Computed values

compound  symmetry  system  theory  remark  result
Ag₂HgSiSe₂S₂  C2, no. 5  -  r2SCAN meta-GGA  -  E_form -0.37 eV atom⁻¹
C₁₂H₁₄Cl₂Te  P1̄, no. 2  -  r2SCAN+rVV10  -  E_form -0.05 eV atom⁻¹
Zr₂Ni₂Ag  P4/mbm, no. 127  -  r2SCAN meta-GGA  -  E_form -0.36 eV atom⁻¹
Ag₂Nb₄O₁₁  R3̄c, no. 167  (011̄2) slab, top layer 0.5 O (out of AgO), then half a layer of NbO, AgO₀.₅ (out of AgO) and O, from the bulk band edges  HSE06 hybrid DFT  -  surface electron affinity (EA) 5.16 eV
β-diindium trisulfide  -  Cl substituting for S, 16h site at (0, 0.01, 0.08), under the most favorable growth conditions for the defect  r2SCAN with HSE06 band edges  further charges may be stable  ΔEf(q = +1) with the Fermi energy at the VBM -1.64 eV; ΔEf(q = 0) with the Fermi energy at the VBM 0.21 eV
CoNi₅Pt₆  Cmmm, no. 65  -  r2SCAN meta-GGA  -  E_form -0.14 eV atom⁻¹
AlFBrI  R3m, no. 160  lattice fixed to that of ScFBrI  rVV10  -  lowest zone-center optical phonon frequency (negative if imaginary) -206.1 1/cm
Mn₃SnO₈  R3̄m, no. 166  -  r2SCAN+U  -  E above hull 143 meV/atom; density 4.79 g/cm3; ΔHf (incl. SOC) -1.728 eV atom⁻¹
V₆RhGa  Pm3̄, no. 200  spin-orbit: if heavy  isotropic Eliashberg theory in r2SCAN  -  superconducting critical temperature Tc from the isotropic Eliashberg equations 7.5 K
Cu₄In₂Sn  Cmcm, no. 63  (010) slab  r2SCAN meta-GGA  -  surface energy σ 0.89 J/m2
C₄H₉Cl₃Sn  P2₁/m, no. 11  Mössbauer signal from 119Sn nuclei  r2SCAN+rVV10  -  δIS (Sn, rel. to CaSnO₃ or SnO₂) 1.74 mm/s; quadrupole splitting (QS) at the Sn site 1.94 mm/s; principal EFG component Vzz at the Sn site -23.3 ×10²¹ V/m²; Sn quadrupolar asymmetry parameter ηQ 0.06
LaCoN3  C2/m  -  r2SCAN meta-GGA  doubtful: the cells may be in different spin or electronic states, so their differences needn't come from the stated change  theoretical largest Eg near the Fermi energy 0.683 eV; theoretical HOMO-LUMO gap 0.683 eV
scheelite-type strontium tungsten oxide  -  -  r2SCANh  the highest of several in any direction  LO(Γ) frequency 920 1/cm
Hf₆Nb₂MoIn₃  Cmmm, no. 65  -  HSE06 hybrid DFT  -  theoretical bandgap energy 0.00 eV
GeTiS₂Se₂  P3m1, no. 156  -  r2SCAN meta-GGA  -  mean density of states in a window of roughly ±0.4 eV centred on EF 0.189 states/eV per atom
beta-carborundum  -  -  r2SCAN meta-GGA  signs depend on the cell's orientation  electro-optic tensor element r41 -0.48 pm/V